With DFT (PBEsol), we obtain for OS<sub>3</sub>Sr<sub>4</sub> (Pm-3m, cubic) a unit cell volume (Z = 1) of 197.5 Å³. Calculations on STeZn<sub>2</sub> (I-42d, tetragonal) with Stillinger-Weber (force field) yield a cell volume V of 386.8 Å³ and a number of formula units Z of 4. With r2SCAN meta-GGA, we obtain for CaIn<sub>6</sub>Ni<sub>2</sub>Pd<sub>2</sub> (Amm2, orthorhombic) a cell volume (Z = 2) of 433.5 Å³. Calculations on MoIr (P-3m1) with DFT (PBE) yield a volume of the unit cell (Z = 2) of 60.81 Å³ and a volume per atom of 15.20 Å³.